According to r2SCAN, a (20-1)-oriented surface of monoclinic NiV2Se6 (C2/m) (spin-restricted) has a surface energy of 0.06 J/m².
According to r2SCAN+rVV10, Pm-3m LaCd(110) on C2/m NbAs2(001) has a work of separation of 2.91 J/m², a shortest distance across of 2.79 Å and a contact potential of -1.81 eV.
According to r2SCAN+rVV10, tetragonal AuInSe2 (I-42m) has a nearest neighbours (Au–Se) of 2.42 Å and a nearest neighbours (In–Se) of 2.65 Å.
At the r2SCAN+SOC level, PbFCl-type EuBrF shows a spin magnetisation of 1.26 T.
At the HSE06+SOC level, the interface of AlxGa1−xAs (x = 0.3125) with InxAl1−xP (x = 0.1875) (substrate: AlAs0.4375P0.5625(001)) shows an electron barrier from the first layer into the second of -0.450 eV, a hole barrier from the first layer into the second of 0.896 eV, a calculated first layer's gap of 1.774 eV and a calculated second layer's gap of 2.220 eV.
According to r2SCAN+rVV10, triclinic C20H30Cl2O2P2Pt (P-1) has a hole mass (along a) of 4.2 m_e.
At the r2SCAN shifted to the HSE06 gap level, trigonal Th2N3H (P3m1) shows a calculated onset above band gap of 0.75 eV, an onset of direct absorption at 10 per μm of 3.57 eV, a direct absorption at 589 nm of 0.00 per μm and an efficiency of an ideal solar cell 0.5 μm thick by direct absorption of 2.8 %.
At the HSE06 level, orthorhombic Ti2Se (Pnnm) shows a calculated band gap of 0.00 eV.
According to r2SCAN+rVV10, tetragonal C16H40CuN14 (I4/m) has an electron density of states mass of 15 m_e, an effective density of conduction states at 300 K of 1.5e+21 per cm³, a distance to the next conduction band of its spin of 2.72 eV, a distance to the conduction bottom of the other spin of 2.66 eV, a hole density of states mass of 13 m_e and an effective density of valence states at 300 K of 1.2e+21 per cm³.
At the r2SCAN level, K3Cu2Au12 (Cmmm) shows a bulk modulus of 77 GPa.
At the HSE06 level, LiMgAlF6 (P321) shows a calculated least direct gap of 10.52 eV.
At the r2SCAN with HSE06 band edges level, a Li(i) center in hexagonal Ga(IO3)3 (P63) (remark: further charges may be stable) shows a unpaired electrons (charge +1) of 0.00 and a unpaired electrons (charge 0) of 1.
According to r2SCAN, orthorhombic La2GeO2S3 (Pnma) has a quadrupole coupling size (Ge) of 43.1 MHz, a highest NQR line (Ge) of 7.18 MHz, a field gradient Vzz (O) of 0.43 ×10²¹ V/m², a field gradient's asymmetry (O) of 0.81, a quadrupole coupling size (O) of 0.268 MHz and a highest NQR line (O) of 0.073 MHz.
According to r2SCAN, ScMnPt2 (I4/mmm) has an energy of formation of -1.01 eV per atom.
According to r2SCAN+rVV10, Sn3TeS8 (R-3m) has a shear modulus of 20.0 GPa, a Young's modulus of 50.2 GPa, a Poisson ratio of 0.25, a density of 4.32 g/cm³, a hydrostatic bulk modulus of 25.1 GPa and a universal anisotropy index of 4.6.
According to HSE06, triclinic CsCuS6 (P-1) has a calculated band gap of 1.86 eV. Experiment gives it a band gap of 2.2 eV.
According to r2SCAN, monoclinic Sr3CaRh (C2/m) has an interband ε2 (3 eV) of 4.9 and an interband ε2 (5 eV) of 1.7.
According to r2SCAN, orthorhombic Ni5ZnGa2 (Cmmm) (remark: metallic, and in good metals electrons carry most of the heat) has a bulk over shear modulus of 2.19, a longitudinal sound speed of 5.77 km/s, a transverse sound speed of 3.08 km/s, a mean sound speed of 3.44 km/s, a Debye temperature of 455 K and a minimum lattice thermal conductivity of 1.3 W/(m K).
At the TM level, a neutral V(Pt) center (site 4 of 4) in tetragonal YSc2Pt9 (P4/mmm) (calculated in a cell of 24 atoms) shows a density of states within about 0.4 eV of the Fermi level of 0.617 states/eV per atom.
At the r2SCAN level, SrCdSi (P63/mmc) shows a mean Bader basin volume (Sr) of 20.3 Å³, a mean Bader basin volume (Cd) of 26.6 Å³ and a mean Bader basin volume (Si) of 32.7 Å³.
At the PBEsol level, the (100) surface of Ga3Al2P5 (C2) (4.3 Å film) shows a surface electron affinity of 4.26 eV.
At the PBEsol level, orthorhombic ordered Cd0.25Mg0.75O (Pmm2) shows a mean electron mass of 0.29 electron masses.
According to r2SCAN+U, a (001)-oriented surface of K2NiF4-type Sr2MnO4 (terminated by O over Sr) has a tensile surface stress averaged over directions of 1.5 N/m.
According to r2SCAN, Pd2Sn (Pnma) has an energy of formation of -0.53 eV per atom.
At the r2SCAN+rVV10 level, monoclinic Cs2RbTlO3 (C2/m) shows a mean Bader basin volume (Cs) of 33.8 Å³, a mean Bader basin volume (Rb) of 26.2 Å³, a mean Bader basin volume (Tl) of 20.5 Å³ and a mean Bader basin volume (O) of 18.4 Å³.
At the mTASK level, rhombohedral Ba2LaRuO6 (R-3) (ε = +2% along [11-20], all other strain components zero) (remark: not the ground state) shows a net moment of 0.30 μB per atom.
At the HISS level, Zr2HfN3 (Immm) shows a volume of 11.7 Å³ per atom.
According to r2SCAN+rVV10, SrCl2·6H2O (P321) has a nearest neighbours (O–H) of 0.97 Å, a nearest neighbours (H–Cl) of 2.22 Å and a nearest neighbours (Sr–O) of 2.56 Å.
At the r2SCAN level, MnPt9Al2 (P4/mmm) shows a net moment of 0.38 μB per atom.
At the r2SCAN level, paramontroseite VO2 (Pnma) shows a nearest neighbours (V–O) of 1.84 Å.
According to r2SCAN and r2SCAN+rVV10, hexagonal NaBaP (P-62m) has a largest Pockels coefficient of 6.08 pm/V, a largest n3r of 119 pm/V and a largest n3r over the permittivity along the field of 7.07 pm/V.
According to r2SCAN, orthorhombic Ba2Pd2Ga (Fdd2) has a volume of 26.8 Å³ per atom.